| formula | space group | system | method | remark | result |
|---|---|---|---|---|---|
| maricite-type AgMgO4V | - | Mg antisite on the vanadium site | r²SCAN with HSE06 band edges | further charges may be stable | reorganization energy for hole capture by the q = -2 defect 0.54 eV; mean phonon energy of the q → q + 1 hole-capture transition with q = -2 46 meV; S (Huang–Rhys, lower bound) for h⁺ capture at q = -2 11.7 |
| Ba2OSe | Pmn21 | O interstitial | r²SCAN+rVV10 with HSE06 band edges | further charges may be stable | reorganisation energy λ for electron capture by a centre of charge -1 1.32 eV |
| argyrodite Cu8Se6Si | Pmn21 | Cu antisite on the Si site | r²SCAN with HSE06 band edges | further charges may be stable; By its imaginary polar vibration the perfect crystal would distort at 0 K, and these numbers are for the undistorted form | reorganization energy for hole capture by the q = -2 defect 0.16 eV; mean phonon energy of the q → q + 1 hole-capture transition with q = -2 12 meV; S (Huang–Rhys, lower bound) for h⁺ capture at q = -2 13.0 |
| O8RhSr4Ta | Cmmm | Ta vacancy | r²SCAN with HSE06 band edges | further charges may be stable | reorganisation energy λ for electron capture by a centre of charge -3 0.28 eV; spectral width of the emission at T = 300 K (e⁻ capture, initial q = -3) 0.28 eV |
| Li3NaO4Si | I41/a | O vacancy, site 16f at 0.1 0.41 0.45 | r²SCAN with HSE06 band edges | further charges may be stable | reorganisation energy λ for electron capture by a centre of charge +1 1.50 eV; mean phonon energy of the q → q − 1 electron-capture transition with q = +1 71 meV; lower bound to the Huang-Rhys S factor for electron capture at a centre in charge state +1 21.2 |
| O24P6Ti3W | R3 | Ti vacancy, site 3a at 0 0 0.22 | r²SCAN with HSE06 band edges | further charges may be stable | reorganization energy for hole capture by the q = -2 defect 0.58 eV; mean phonon energy of the q → q + 1 hole-capture transition with q = -2 89 meV; S (Huang–Rhys, lower bound) for h⁺ capture at q = -2 6.6 |
| Al7GaO12 | R-3 | Al interstitial | HSE | further charges may be stable | reorganization energy for hole capture by the q = +2 defect 2.65 eV; mean phonon energy of the q → q + 1 hole-capture transition with q = +2 53 meV; S (Huang–Rhys, lower bound) for h⁺ capture at q = +2 50.2; classical hole capture barrier (q = +2) 1.01 eV; peak photon energy emitted if hole capture by the +2 charge state is radiative 3.27 eV |